r²SCAN+U gives triclinic Ni<sub>2</sub>FeGeO<sub>6</sub> (P1) a cell volume (Z = 1) of 96.20 Å³.

DFT-PBE predicts that cubic Sr<sub>3</sub>InO (Pm-3m) has a volume of the unit cell of 143.2 Å³ and a number of formula units Z of 1.

hybrid DFT (HSE06) predicts that orthorhombic MgAgZn<sub>2</sub>Se<sub>4</sub> (Ama2) has a cell volume of 791.2 Å³ and a number of formula units Z of 4.

rigid-ion Morse (force field) gives monoclinic SnSi<sub>2</sub>O<sub>6</sub> (C2) a unit-cell volume (18 atoms) of 266.8 Å³.